Computed values

| Crystal | Symmetry | Case | Theory | Direction-averaged lattice thermal conductivity at 300 K from the phonon BTE with a machine-learning interatomic potential [W/m·K] | Lattice thermal conductivity along the most conductive direction at 300 K from the Boltzmann transport equation with a machine-learned potential [W/m·K] | LTC in the most thermally resistive direction at 300 K from the phonon Boltzmann equation with MLIP force constants [W/m·K] | Ratio of largest to smallest principal lattice thermal conductivity at 300 K from the phonon Boltzmann equation with a machine-learnt potential | Directionally averaged lattice thermal conductivity κL of the isotopically pure crystal at 300 K from the phonon BTE with an ML potential [W/m·K] | MLIP-BTE average phonon linewidth normalized by frequency at 300 K [%] |
|---|---|---|---|---|---|---|---|---|---|
| BeGaB | #216 | temperature: 300 | Boltzmann equation in PET-MAD, on a structure that the potential relaxed and DFT didn't | 19.51 | 19.51 | 19.51 | 1.00 | 21.14 | 1.34 |
| SrHg2Sb2 | #141 | temperature: 300 | Boltzmann equation in PET-MAD, on a structure that the potential relaxed and DFT didn't | 0.94 | 1.22 | 0.37 | 3.27 | 0.94 | 3.78 |
| FeAu4Al3O8 | R-3m | temperature: 300 | Boltzmann equation in PET-OMat, on a structure that the potential relaxed and DFT didn't | 19.46 | 23.97 | 17.21 | 1.39 | 19.48 | 1.15 |
| K2AgAlAs2 | #72 | temperature: 300 | Boltzmann equation in PET-MAD, on a structure that the potential relaxed and DFT didn't | 1.03 | 1.56 | 0.69 | 2.26 | 1.03 | 4.20 |